Calculated properties

r2SCAN run on monoclinic TaNiIr (C2/m) finished: colour CIELAB (L*) = 77, colour CIELAB (a*) = 1, colour CIELAB (b*) = -1, colour CIELAB (C*) = 1
r2SCAN+rVV10 run on tetragonal Nb2S (P4/nmm), (001) surface, outermost layer S, subsurface Nb finished: tensile surface stress averaged over directions = 0.5 N/m
EAM (force field) run on orthorhombic AgCu2 (Cmcm) (remark: doubtful: it relaxed to a cell whose proportions differ from the given one's by over 8%) finished: shear modulus (Hill average) = 22.28 GPa, Young's modulus (Hill average) = 62.91 GPa, highest zone-centre vibration of the computed cell = 214.2 cm⁻¹, Poisson's ratio (Hill average) = 0.412, longitudinal speed of sound in a polycrystal = 4.003 km/s, transverse speed of sound in a polycrystal = 1.549 km/s
r2SCAN run on orthorhombic VCrAlB2 (Cmcm) finished: formation energy = -0.52 eV per atom